DFT results

r2SCAN+rVV10 predicts that NaOsOCl$_{4}$ in C2/m, #12 has an average volume per atom of 20.8 Å³/atom. HSE06 + spin-orbit coupling predicts that electrons in Ca2WO5 in P21/c has a thermopower S with 1e+18 carriers/cm³ at 600 K of -772 μV K⁻¹, a thermopower S with 1e+19 carriers/cm³ at 600 K of -573 μV K⁻¹, a thermopower S with 1e+20 carriers/cm³ at 600 K of -376 μV K⁻¹ and a thermopower S with 1e+21 carriers/cm³ at 600 K of -182 μV K⁻¹. HSE gives Ca$_{4}$AsSeSCl in I-4m2, #119 a calculated bandgap energy of 2.27 eV. SOGGA11 predicts that a neutral Ne interstitial defect in cesium vanadium oxide Cs$_{2}$V$_{5}$O$_{13}$ in I4mm, #107 (40-atom host supercell) has a net spin magnetization integrated over the cell of 2 μ_B and a maximum site-projected spin moment of 0.667 μ_B. r²SCAN gives intermetallic MgTi$_{2}$Ir$_{3}$ in P4/mmm, #123 an imaginary part of the interband dielectric function at 0.5 eV of 25, an imaginary part of the interband dielectric function at 0.75 eV of 29, an imaginary part of the interband dielectric function at 1 eV of 31, an imaginary part of the interband dielectric function at 1.25 eV of 24, an imaginary part of the interband dielectric function at 1.5 eV of 18 and an imaginary part of the interband dielectric function at 2 eV of 24. a photodiode's simulation (drift-diffusion, with HSE06's gap and carriers and r2SCAN's spectrum) gives stannite-type CuZn$_{2}$InSe$_{4}$ a bandwidth-efficiency product (BEP) of 0.00 GHz and a photodiode quantum efficiency (QE) at 980 nm of 0.00 %. GGA-PBEsol gives intermetallic PtNi$_{2}$Al$_{3}$ in P4/mmm, #123 a formation enthalpy of -0.76 eV per atom. r²SCAN predicts that intermetallic ScMg$_{2}$Ag$_{6}$ in C2/c, #15 has an average volume per atom of 18.1 Å³/atom. r²SCAN gives the iron cobalt germanide Fe$_{5}$CoGe$_{6}$ in P2/m, #10 a 44 component of the elastic stiffness tensor in Voigt notation of 61.5 GPa, a 55 component of the elastic stiffness tensor in Voigt notation of 83.5 GPa, a 66 component of the elastic stiffness tensor in Voigt notation of 58.7 GPa, a 15 component of the elastic stiffness tensor in Voigt notation of -4.5 GPa, a 25 component of the elastic stiffness tensor in Voigt notation of 1.2 GPa and a 35 component of the elastic stiffness tensor in Voigt notation of 12.9 GPa. GGA-PBEsol gives Ge4SSe3 in Cmmm an average volume per atom of 20.8 Å³/atom. r2SCAN+D4 gives Ge$_{2}$Te in Cmcm, #63 an average volume per atom of 28.0 Å³/atom. SevenNet-l3i5 (machine-learned potential) gives ordered In$_{0.5}$Al$_{0.5}$Sb$_{0.75}$As$_{0.25}$ in P-4m2, #115 a formation enthalpy of -0.17 eV per atom. r2SCAN+U+rVV10 shifted to the HSE06 gap gives CsYVCl6 in P312 a static index of refraction (electronic only) of 1.65, a high-frequency dielectric constant of 2.72, a n(589 nm) of 1.67, a static electronic birefringence of 0.011, an optical birefringence at 589 nm of 0.014 and an Abbe value of 40. r²SCAN predicts that InAsS$_{3}$ in Cmc2$_{1}$, #36 has a NLO coefficient d$_{powder}$ of 26.5 pm/V, a d$_{max}$ for E(2ω) ∥ E(ω) of 43.5 pm/V and a Miller coefficient of 0.049 pm/V. r²SCAN predicts that ZrTi$_{2}$NiPd$_{3}$As$_{4}$ in Pm, #6 has a 11 component of the elastic stiffness tensor in Voigt notation of 182 GPa, a 12 component of the elastic stiffness tensor in Voigt notation of 106 GPa, a 13 component of the elastic stiffness tensor in Voigt notation of 94.5 GPa, a 22 component of the elastic stiffness tensor in Voigt notation of 208 GPa, a 23 component of the elastic stiffness tensor in Voigt notation of 115 GPa and a 33 component of the elastic stiffness tensor in Voigt notation of 246 GPa. r2SCAN+rVV10 gives CrSiS$_{3}$ in R-3, #148 an average volume per atom of 18.9 Å³/atom. PBEsol+DMFT gives C$_{4}$H$_{10}$Br$_{2}$CuN$_{10}$ in P-1, #2 (pressurized to 8 GPa) a calculated bandgap energy of 1.45 eV. r²SCAN gives intermetallic La$_{2}$PdGa$_{2}$ in C2/m, #12 an unscreened Drude plasma energy of 2.55 eV, a minimum Drude plasma frequency over polarization directions of 1.81 eV, a first (lowest) plasmon energy of 12.47 eV, a −Re(ε)/Im(ε) at a wavelength of 633 nm of 0.20, an α$_{s}$ (opaque sample) of 43 % and a T$_{lum}$ (film thickness 10 nm) of 33 %. r²SCAN gives intermetallic SrAgZnSn$_{2}$ in I-4m2, #119 a formation enthalpy of -0.39 eV per atom. r2SCAN+rVV10 gives PtGeS$_{3}$ in C2/m, #12 an isochoric specific heat capacity (298 K) of 0.300 kJ/(kg K). PET-OMat-S (machine-learned potential) predicts that ordered In$_{0.25}$Ga$_{0.25}$Al$_{0.5}$P$_{0.5}$Sb$_{0.5}$ in P2, #3 has a lowest optical-branch frequency at the BZ center (negative for an imaginary mode) of 54.75 1/cm. GGA-PBEsol gives a (1 1 0) slab of chromium thorium nitride CrTh$_{2}$N$_{3}$ in Immm, #71 a surface energy per unit area of 1.71 J/m^2. r²SCAN predicts that intermetallic Au$_{2}$Al in Pnma, #62 has a L* value of 85, a color coordinate a* of 1, a yellowness (b*) of 0.00 and a colour coordinate C* (CIELAB) of 1. r2SCAN+rVV10 predicts that an orthorhombic W$_{2}$C(111)/cubic Cu(100) stack has a separation work of 3.83 J/m^2, a shortest nearest-neighbour distance across the interface of 2.07 Å and a contact potential difference Φ(film) − Φ(substrate) of -0.249 eV. DD-RSH-CAM gives a Zn interstitial defect in low quartz (silica) (remark: further charges may be stable) a zero-phonon line (ZPL) for hole capture at q = +1 of 6.81 eV, a d$_{FC}$ (hole capture, initial charge state +1) of 2.18 eV, a luminescence band maximum for radiative capture of a hole by the defect with charge +1 of 4.63 eV and a full width at half maximum of the emission band at 300 K for hole capture at charge +1 of 0.96 eV. HSE predicts that the strontium ruthenium iron boride SrRuFeB$_{2}$ in I-4m2, #119 has a lowest optical-branch frequency at the BZ center (negative for an imaginary mode) of 87.77 1/cm. r²SCAN gives the sodium gadolinium titanium oxide NaGdTiO$_{4}$ in P4/nmm, #129 an energy above the convex hull of 21 meV per atom, an energy of cohesion of 6.24 eV per atom and a calculated density of 5.53 g/cm³. r²SCAN gives intermetallic HfNbRh$_{6}$ in P-6m2, #187 an imaginary part of the interband dielectric function at 0.5 eV of 56, an imaginary part of the interband dielectric function at 0.75 eV of 41, an imaginary part of the interband dielectric function at 1 eV of 35, an imaginary part of the interband dielectric function at 1.25 eV of 32, an imaginary part of the interband dielectric function at 1.5 eV of 31 and an imaginary part of the interband dielectric function at 2 eV of 34. Hartree-Fock predicts that monoclinic lutetium niobium sulfide LuNbS4 in No. 15 has a calculated direct gap E$_{g}$,dir of 6.875 eV. LC-ωPBE gives antifluorite lithium telluride (biaxially strained by -0.5% in the (001) plane) a calculated direct gap E$_{g}$,dir of 8.675 eV, a strain-induced change in total energy of 0.356 meV per atom and an average of the two in-plane principal stresses (tension taken as positive) of -0.205 GPa. r2SCAN+U gives the strontium calcium manganese oxide Sr$_{2}$Ca$_{6}$Mn$_{8}$O$_{23}$ in Pmm2, #25 an average volume per atom of 11.0 Å³/atom. r2SCAN + spin-orbit coupling gives negative charge carriers (e⁻) in magnesium sesquicarbide in C2/m, #12 a thermopower S with 1e+18 carriers/cm³ at 900 K of -650 μV K⁻¹, a thermopower S with 1e+19 carriers/cm³ at 900 K of -454 μV K⁻¹, a thermopower S with 1e+20 carriers/cm³ at 900 K of -270 μV K⁻¹ and a thermopower S with 1e+21 carriers/cm³ at 900 K of -131 μV K⁻¹.